DFT results

Formula	Space group	System	Method	δ(Sn) relative to CaSnO3 or SnO2 [mm/s]	Electric quadrupole splitting at the tin nucleus [mm/s]	Principal EFG component V_zz at the Sn site [×10²¹ V/m²]	Asymmetry parameter η of the Sn EFG tensor
HgSnGeO5	C2/c	119Sn Mössbauer spectrum	DFT (r2SCAN)	-0.01	0.53	-6.17	0.46
Tl2MgSn2S6	C2/m	119Sn Mössbauer spectrum	r2SCAN+rVV10	1.09	-0.15	1.79	0.31